Computed values

TaRuCoCu (F-43m); r²SCAN; cell volume V (Z = 4) 212.9 Å³
sodium yttrium oxide (R3m, No. 160); r²SCAN; unit cell volume (hexagonal axes, 12 atoms) 170.6 Å³; volume per atom 14.21 Å³
Na2Se3Si (Cmc2_1, No. 36); GGA-PBEsol; volume of the conventional unit cell 660.0 Å³; number of formula units Z 4; volume per atom 27.50 Å³
Si3GeSn2 (Imm2); HSE12; cell volume V 298.9 Å³; number of formula units Z 2
NaZnHgGaO4 (I-4); r²SCAN; volume of the conventional unit cell 218.8 Å³; number of atoms in the cell 16; volume per atom 13.67 Å³
BaNiO3-type barium zirconium selenide; PET-OMat-S (machine-learned potential); volume of the unit cell 290.3 Å³; number of atoms in the cell 10
Al3Cr4TiO12 (R3); r²SCAN; unit cell volume (hexagonal axes) 1121 Å³; number of atoms in the cell 120
Cu2NiPt (I4/mmm, No. 139); PET-OMat-S (machine-learned potential); cell volume (Z = 2) 100.7 Å³
AlCMnSc2 (C2/m, No. 12); GGA-PBEsol; volume of the conventional unit cell 149.0 Å³; number of formula units Z 2
Al6Si5 (R-3c); r²SCAN; cell volume (hexagonal axes, 66 atoms) 1268 Å³; volume per atom 19.21 Å³
rock-salt lutetium monobismuthide (Fm-3m, No. 225); GGA-PBE; cell volume V (8 atoms) 241.4 Å³
GeSn2 (P3m1, No. 156); GFN1-xTB (tight binding); unit cell volume 364.9 Å³; number of formula units Z 4